{"compound": "B20 AlPt", "method": "AM05", "density of states within about 0.2 eV of the Fermi level [states/eV per atom]": 0.201}
{"compound": "CTe2", "space_group": "Pbcn", "system": "+1.6% (001) biaxial strain", "method": "GW (G0W0@r2SCAN)", "theoretical smallest direct gap [eV]": 2.546}
{"compound": "Ag2MnFe2(PO4)3", "space_group": "C2/c", "method": "r2SCAN+U", "bulk over shear modulus": 2.68, "longitudinal sound speed [km/s]": 6.30, "transverse sound speed [km/s]": 3.14, "mean sound speed [km/s]": 3.53, "Debye temperature [K]": 467, "minimum lattice thermal conductivity [W/(m K)]": 1.4}
{"compound": "As2BeMgP2Sn2", "space_group": "P1", "system": "+2% (001) biaxial strain", "method": "DFT-r2SCAN", "lowest optical phonon at the zone centre (negative if imaginary) [cm⁻¹]": 84.53}